DFT results

In3AlSb4 (I-42m), holes
functional: r2SCAN+SOC
remark: The undoped crystal's own electrons and holes change the coefficient by 10 μV/K or more up to 10¹⁸ per cm³ at 600 K and up to 10¹⁹ at 900 K, and the second set's often at heavier doping and lower temperature too. Those values, of which some even have their sign reversed, hang on the gap, and on giving electrons and holes the same relaxation time. r2SCAN usually makes a gap too narrow. HSE06 gives these bands a gap of 0.64 eV
thermoelectric power at 300 K and a carrier density of 1e+18 cm⁻³: 406 uV/K
thermoelectric power at 300 K and a carrier density of 1e+19 cm⁻³: 220 uV/K
thermoelectric power at 300 K and a carrier density of 1e+20 cm⁻³: 77 uV/K
thermoelectric power at 300 K and a carrier density of 1e+21 cm⁻³: 25 uV/K

SrSe2 (I4/mcm), hole carriers
functional: HSE06+SOC
thermoelectric power at 300 K and a carrier density of 1e+18 cm⁻³: 423 uV/K
thermoelectric power at 300 K and a carrier density of 1e+19 cm⁻³: 231 uV/K
thermoelectric power at 300 K and a carrier density of 1e+20 cm⁻³: 81 uV/K
thermoelectric power at 300 K and a carrier density of 1e+21 cm⁻³: 26 uV/K